MnTh2N4 (I4/mmm)
functional: DFT-PBEsol
shear modulus: 128 GPa
E-modulus: 324 GPa

F6 Ti1 Zn1 (R-3)
functional: r2SCAN+U+rVV10
shear modulus: 32 GPa
E-modulus: 72 GPa

Al2 N1 Zr3 (P4_132)
functional: DFT-r2SCAN
shear modulus: 92 GPa
E-modulus: 228 GPa

In5 Ir1 Zr1 (P4/mmm)
functional: DFT-r2SCAN
shear modulus: 36.5 GPa
E-modulus: 97.4 GPa
Poisson ratio: 0.33
ρ_calc: 9.32 g/cm³
bulk modulus B: 97.5 GPa
universal elastic anisotropy index: 0.15

Ba2Ca2Mg15 (R-3m)
functional: DFT-r2SCAN
shear modulus: 19.3 GPa
E-modulus: 47.5 GPa
Poisson ratio: 0.23
ρ_calc: 2.21 g/cm³
bulk modulus B: 29.3 GPa
universal elastic anisotropy index: 0.15

B2 Co7 U3 (P6_3/mmc)
functional: DFT-r2SCAN
shear modulus: 96.4 GPa
E-modulus: 248 GPa
Poisson ratio: 0.28
ρ_calc: 13 g/cm³
bulk modulus B: 192 GPa
universal elastic anisotropy index: 0.21
measured: density 12.73 g/cm³ (Dy3Ni7B2 type, X-ray diffraction)

C8H14CuN4O6 (P21)
functional: r2SCAN+rVV10
shear modulus: 8.5 GPa
E-modulus: 22.7 GPa
Poisson ratio: 0.33
ρ_calc: 1.96 g/cm³
bulk modulus B: 19.8 GPa
universal elastic anisotropy index: 4.2

F4 In1 Ti1 (C2/c)
functional: r2SCAN+U
shear modulus: 20.3 GPa
E-modulus: 50.3 GPa
Poisson ratio: 0.24
ρ_calc: 4.33 g/cm³
bulk modulus B: 31.7 GPa
universal elastic anisotropy index: 1.8